Simulation summary

| crystal | space group | theory | isochoric heat capacity CV at T = 50 K [J/(mol K)] | isochoric heat capacity CV at T = 100 K [J/(mol K)] | isochoric heat capacity CV at T = 200 K [J/(mol K)] | isochoric heat capacity CV at T = 298 K [J/(mol K)] | isochoric heat capacity CV at T = 600 K [J/(mol K)] | isochoric heat capacity CV at T = 1000 K [J/(mol K)] | lab value |
|---|---|---|---|---|---|---|---|---|---|
| Ca2BeGe2O7 | P-421m | DFT (r2SCAN) | 32 | 88 | 166 | 214 | 270 | 288 | - |
| Heusler Pd2HfAl | Fm-3m | DFT (r2SCAN) | 42.4 | 72.4 | 90.8 | 95.6 | 98.8 | 99.2 | - |
| β-calcium nitride (Ca3N2) | - | DFT (r2SCAN) | 14.0 | 48.0 | 90.5 | 107.0 | 120.0 | 123.0 | Ca3N2 (α, Ia-3): heat capacity = 114.6 J/(mol K) (298 K) |
| cerium scandate (CeScO3) | Pnma | r²SCAN+U | 17.0 | 43.5 | 83.0 | 101.5 | 118.0 | 122.0 | - |
| hexagonal C40 titanium disilicide (TiSi2) | - | DFT (r2SCAN) | 4.2 | 25.5 | 54.3 | 64.5 | 72.0 | 73.8 | TiSi2 (Fddd): heat capacity = 65.5 J/(mol K) (298.15 K) |
| Bi₂AlCrO₆ | R3 | r²SCAN+U | 36 | 79 | 154 | 194 | 233 | 243 | - |
| Rh₂(SeO₃)₃ | P6₃/m | DFT (r2SCAN) | 42 | 109 | 206 | 259 | 319 | 337 | - |
| TbFe(CN)₆·4H₂O | Cmcm | r²SCAN+rVV10 | 75 | 174 | 315 | 390 | 484 | 541 | - |